Simulation summary

The Pr_Cd defect in monoclinic ordered Mg0.5Cd0.5O [No. 8] (Wyckoff position 2a (0.51, 0, 0.51)) was studied in hybrid DFT (HSE06) (remark: 4f levels left out), where its charge-state transition level (+/0) referenced to the VBM equals 2.36 eV and its charge-state transition level (+/0) under the CBM equals 0.06 eV.
Within DFT (r2SCAN), the (10-1) face of monoclinic LuMg4Al3Cr4S16 [No. 10] is found to have a γ_surf of 1.06 J m-2.
The H_i defect in orthorhombic La3BO3N2 [No. 62] was studied in hybrid DFT (HSE06), where its charge-state transition level (+/−) referenced to the VBM equals 2.03 eV and its charge-state transition level (+/−) under the CBM equals 0.12 eV.
Within hybrid DFT (HSE06), Ba3Pd2PtMn3Ga3 [Cm] is found to have a DOS near EF (about ±0.4 eV) of 0.374 states/eV per atom, a spin polarization around the Fermi energy of 17.43 % and a highest spin magnetic moment among all atomic sites of 4.300 Bohr magnetons.
Within r2SCAN + spin-orbit coupling, trigonal CsKPtF6 [No. 163] is found to have an electronic band gap at the r2SCAN+SOC level of 3.13 eV.
tetragonal Fe2NiPt4Cu [No. 99] was studied in DFT (r2SCAN), where its magnetization equals 0.93 T and its spin polarisation P(EF) equals -52 %.
tetragonal ordered Cd0.4Zn0.6Te [No. 119] (under +2.4% shear between [100] and [001]) was studied in DFT-PBEsol, where its energy relative to the unstrained structure equals 1.390 meV atom⁻¹ and its shear stress equals 0.613 GPa.
Within hybrid DFT (HSE06), monoclinic ordered Hf0.5Ti0.5Si [No. 11] is found to have a theoretical energy gap of 0.00 eV.
Within r2SCAN+rVV10, tetragonal ordered Sn0.8Ge0.2Te [No. 79] is found to have a density of states effective mass for electrons of 1.8 m_e, a conduction band effective density of states Nc at room temperature of 6.1e+19 cm^-3, a gap to the next-higher conduction band of 0.01 eV, a mh* of 0.11 m_e, a DOS effective mass m*_DOS (holes) of 0.36 m_e and a Nv at room temperature of 5.4e+18 cm^-3.
Within r2SCAN+rVV10, hexagonal SrPdSb [No. 194] is found to have an incompressibility of 62 GPa.
Within hybrid DFT (HSE06), Ba2CeSnO6 [Fm-3m] is found to have a theoretical direct band gap of 4.28 eV, a theoretical band gap in the presence of spin-orbit coupling of 4.19 eV and a theoretical minimum vertical band gap in the presence of SOC of 4.19 eV.
monoclinic C8H8CdN6S2 [No. 14] was studied in r2SCAN+rVV10, where its B/G ratio equals 2.12, its P-wave velocity VP equals 3.56 km s⁻¹, its speed of sound (transverse waves) equals 1.91 km s⁻¹, its mean sound velocity vm equals 2.14 km s⁻¹, its Debye temperature equals 280 K and its minimum lattice thermal conductivity equals 0.80 W/(m·K).
Within r2SCAN+rVV10, C22H28Cd2Cl2N4O6 [P-1] is found to have a shear elastic modulus of 4.9 GPa, an elastic modulus (E) of 12.9 GPa, a Poisson ratio of 0.33, a density ρ of 1.82 g/cm³, a bulk modulus of 11.9 GPa and a universal anisotropy factor AU of 4.4.
Within r2SCAN+rVV10, monoclinic CrPSeS3 [No. 12] is found to have an E_form of -0.57 eV per atom.
Within DFT (r2SCAN), tetragonal CaAlGeH [No. 129] is found to have an incompressibility of 51 GPa.
Within hybrid DFT (HSE06), monoclinic K3Co2O4 [No. 15] is found to have a theoretical direct band gap of 2.70 eV.
orthorhombic CoNiGeSi [No. 31] was studied in PET-OMat-S (machine-learned potential), where its Hill-averaged shear modulus GH equals 66.54 GPa, its E_Hill equals 175.5 GPa, its Poisson's ratio νH in the Hill approximation equals 0.319, its vL (polycrystal) equals 5.914 km s⁻¹, its polycrystalline shear wave velocity equals 3.052 km s⁻¹ and its θD from the mean sound velocity equals 436.2 K.
Within DFT (r2SCAN), tetragonal Rb3ZnF6 [No. 87] is found to have a minimum zinc–fluorine bond distance d_min of 1.89 Å and a minimum rubidium–fluorine bond distance d_min of 2.67 Å.
cubic Cs2MnI6 [No. 225] was studied in hybrid DFT (HSE06), where its maximum magnitude of the atomic-sphere moment μ(Mn) equals 4.10 Bohr magnetons and its maximum magnitude of the atomic-sphere moment μ(I) equals 0.14 Bohr magnetons.
orthorhombic Zn2CrN3 [No. 36] was studied in DFT (r2SCAN), where its square root of the per-axis mean-square displacement (MSD) of Zn at 0 K equals 0.042 Å, its square root of the per-axis mean-square displacement (MSD) of Cr at 0 K equals 0.036 Å and its square root of the per-axis mean-square displacement (MSD) of N at 0 K equals 0.054 Å.
hexagonal Na2NiCuAs2 [No. 187] was studied in DFT (r2SCAN), where its average volume per atom equals 19.9 Å³ per atom.
orthorhombic AsPO5 [No. 19] (temperature: 600 K) was studied in DFT (r2SCAN), where its median phonon group velocity (heat-carrying modes, minimum-κ direction) equals 2.5 km s⁻¹ and its median relaxation time τ of the heat carriers in the most thermally resistive direction equals 3.0 ps.
Within DFT (r2SCAN), Mg3IrIn3 [P63/mmc] is found to have an incompressibility of 54 GPa.
tetragonal UPt2Zn4 [No. 136] was studied in DFT (r2SCAN), where its incompressibility equals 122 GPa.